DFT results

Ga1 Pd1 [Pm3̄m, no. 221] / r2SCAN / cell volume: 29.16 Å³ / number of formula units Z: 1 / volume per atom: 14.58 Å³
C1 Hf2 N2 Nb2 [Imm2, no. 44] / PET-OMat-S (machine-learned potential) / cell volume: 182.2 Å³ / number of formula units Z: 2 / volume per atom: 13.01 Å³
NaTl-type LiCd [Fd3̄m, no. 227] / r2SCAN / cell volume: 296.7 Å³ / number of atoms in the cell: 16 / volume per atom: 18.54 Å³
Pb1 Si5 [P3m1, no. 156] / PBEsol / cell volume (Z = 1): 136.1 Å³ / volume per atom: 22.69 Å³
Si2 W1 Zr3 [Fmm2, no. 42] / HSE06 / cell volume: 423.0 Å³ / number of formula units Z: 4
Ge1 La1 Ru2 Si1 [I4mm, no. 107] / r2SCAN / cell volume: 183.2 Å³ / number of formula units Z: 2
Au1 Cd2 S4 Y1 [P3̄m1, no. 164] / r2SCAN+rVV10 / cell volume (Z = 1): 205.7 Å³ / volume per atom: 25.71 Å³
Sr2ScTaO6 [P4/mmm] / PBE / cell volume (Z = 1): 135.3 Å³
Ta5 W2 [I4/mmm, no. 139] / PET-OMAD-S (machine-learned potential) / cell volume: 238.7 Å³ / number of formula units Z: 2
V1 W3 [Cmcm, no. 63] / PBEsol / cell volume (16 atoms): 240.0 Å³
Ce1 La1 Os4 [F4̄3m, no. 216] / PET-OMat-S (machine-learned potential) / cell volume (24 atoms): 455.8 Å³
VPb2 [P6222] / r2SCAN (remark: not the ground state) / cell volume: 224.5 Å³ / number of formula units Z: 3
Br6 Li2 Pd1 [P3̄1m, no. 162] / rVV10 / cell volume: 229.3 Å³ / number of formula units Z: 1
Cd1 Hg1 Te2 [Cm, no. 8] / r2SCAN / cell volume: 283.0 Å³ / number of formula units Z: 2 / volume per atom: 35.37 Å³
Ba2 S7 Si2 Zn1 [C2/c, no. 15] / r2SCAN+rVV10 / cell volume: 1203 Å³ / number of atoms in the cell: 48
Ca5LaN4 [C2/m] / PBEsol / cell volume (Z = 2): 399.3 Å³ / volume per atom: 19.96 Å³
Al1 La2 O6 Ru1 [P4/mmm, no. 123] / PBE / cell volume (10 atoms): 117.9 Å³ / volume per atom: 11.79 Å³
Hg1 Pb2 Sb4 Zn1 [I4̄, no. 82] / r2SCAN+rVV10 / cell volume: 546.7 Å³ / number of atoms in the cell: 16
Rb2Na4Ba6Sr3Te12 [R3] / vdW-DF-cx / cell volume (hexagonal axes): 3062 Å³ / number of formula units Z: 3
Al1 Y1 Zn1 [P6₃/mmc, no. 194] / r2SCAN / cell volume (12 atoms): 247.1 Å³
WCu2Al [P4/mmm] / PBEsol / cell volume (Z = 1): 51.94 Å³
K2PbO2 [Cm] / HSE06+D3 / cell volume: 210.1 Å³ / number of atoms in the cell: 10
Ag1 Al2 Ga1 Sc4 [R3̄m, no. 166] / r2SCAN / cell volume (hexagonal axes, 24 atoms): 466.8 Å³
Au1 Pd1 Ti6 [Pm3̄, no. 200] / PBEsol / cell volume (8 atoms): 126.4 Å³
Bi4 O7 Pd1 [C2/m, no. 12] / r2SCAN / cell volume (Z = 2): 353.8 Å³
Ag16MgBe7Si8Te32 [I-4] / HSEsol / cell volume (128 atoms): 3516 Å³
Ir1 Ni1 Ru2 [P2/m, no. 10] / PBEsol / cell volume: 51.69 Å³ / number of atoms in the cell: 4
Al1 P1 Se1 Zn1 [R3m, no. 160] / PET-OMat-S (machine-learned potential) / cell volume (hexagonal axes, 12 atoms): 264.6 Å³
La2AuZnGe2 [P-6m2] / r2SCAN / cell volume: 142.9 Å³ / number of atoms in the cell: 6
Al1 Cu1 Se4 Si1 [I4̄, no. 82] / r2SCAN / cell volume (Z = 2): 325.6 Å³ / volume per atom: 23.26 Å³
aluminium oxide [P6₃/mmc, no. 194] / HSE06 / cell volume (10 atoms): 89.96 Å³
Cu2 Ge1 Se1 Te2 [Cmc2₁, no. 36] / r2SCAN / cell volume: 600.8 Å³ / number of formula units Z: 4